First-principles data

- PtSiS [Pca2_1]: r²SCAN-L cell volume V (Z = 4) 198.7 Å³